With r2SCAN, we obtain for Ba3NTe [Imma] a unit-cell volume (20 atoms) of 756.8 Å³. Calculations on barium gallium aluminum germanide (Ba2Ga3Al4Ge) [P-4m2] with r2SCAN+SOC yield a unit-cell volume (10 atoms) of 227.5 Å³. With PET-OMAD-S (machine-learned potential), we obtain for In2ScBN4 [R3m] a unit-cell volume (hexagonal axes, 24 atoms) of 307.0 Å³. With r2SCAN, we obtain for CaSmCuCoO6 [R3] a unit-cell volume (hexagonal axes) of 317.7 Å³ and a number of atoms in the cell of 30. With r2SCAN, we obtain for lanthanum iridium telluride (LaIrTe) [F-43m] a unit-cell volume (Z = 4) of 310.0 Å³. Calculations on ZrSiSe [P4/nmm] with r2SCAN+rVV10 yield a unit-cell volume of 110.9 Å³ and a number of atoms in the cell of 6. Calculations on cesium rubidium chloride (CsRbCl2) [P4/mmm] with SCAN+rVV10 yield a unit-cell volume of 127.0 Å³, a number of formula units Z of 1 and a volume per atom of 31.75 Å³. Calculations on calcium gold phosphide (CaAuP) [Pnma] with r2SCAN yield a unit-cell volume of 275.2 Å³ and a number of formula units Z of 4. Calculations on hafnium ruthenium nitride (HfRuN2) [P3m1] with PET-OMat-S (machine-learned potential) yield a unit-cell volume of 47.38 Å³ and a number of atoms in the cell of 4. With PET-OMAD-S (machine-learned potential), we obtain for VNbCP [R3m] a unit-cell volume (hexagonal axes, Z = 3) of 147.0 Å³. With r2SCAN, we obtain for chalcopyrite ZnGeAs2 [I-42d] a unit-cell volume of 359.5 Å³ and a number of atoms in the cell of 16. With vdW-DF-cx, we obtain for YPbPS [P4/mmm] a unit-cell volume of 96.49 Å³ and a number of formula units Z of 1. Calculations on Cu3BrI2 [Imm2] with PBEsol yield a unit-cell volume of 296.9 Å³, a number of atoms in the cell of 12 and a volume per atom of 24.74 Å³. Calculations on magnesium zinc oxide (MgZn4O5) [C2/m] with MACE-MPA-0+D3(BJ) (machine-learned potential) yield a unit-cell volume (20 atoms) of 196.8 Å³. With MACE-MPA-0 (machine-learned potential), we obtain for beta-quartz GeO2 [P6_222] a unit-cell volume of 150.9 Å³ and a number of formula units Z of 3. With PBE, we obtain for K3NaBe2F8 [P-3m1] a unit-cell volume of 206.5 Å³, a number of formula units Z of 1 and a volume per atom of 14.75 Å³.